Computed values

[HSEsol] tetragonal ScSb2 [#140]: calculated band gap = 0.00 eV
[hybrid DFT (HSE06)] hexagonal La3CoGaS7 [#173]: calculated band gap = 2.74 eV
[BEEF-vdW] NiAs-type PtSn [P63/mmc], +0.75% biaxial strain in the (11-20) plane: calculated band gap = 0.00 eV [measured: unstrained PtSn (B8_1, P63/mmc): band gap 0 eV (a metal, no gap)]
[DFT (r2SCAN)] orthorhombic Sc6Ni5Zn [#65]: calculated band gap = 0.00 eV